Computed values

SnAg4P10 (R3m, No. 160) (at 300 K) was studied in r2SCAN (remark: metallic, and in good metals electrons carry most of the heat; the lattice part leaves out scattering by electrons, so may be too high), where its κ_L along a equals 2.2 W/mK, its lattice thermal conductivity κ_l in the b direction equals 2.2 W/mK and its κ_ph ∥ c equals 2.9 W/mK.
N on O's site in MgGe2O5 (P-1) (site 2i at 0.41 0.2 0.0) was studied in HSE06 (remark: further charges may be stable), where its E(+/3+) - E_VBM equals 0.96 eV, its E_CBM - E(+/3+) equals 3.70 eV, its E(0/+) - E_VBM equals 1.93 eV, its E_CBM - E(0/+) equals 2.73 eV, its E(−/0) - E_VBM equals 2.46 eV and its E_CBM - E(−/0) equals 2.20 eV.
Within RPBE, the (113) facet of Ga8RhSc2 (P4/mmm, No. 123) is found to have a N adsorption energy (RPBE) of -0.08 eV.
Within SG4, WSiC2 (Pmn21, No. 31) is found to have a volume per atom of 11 Å³ per atom.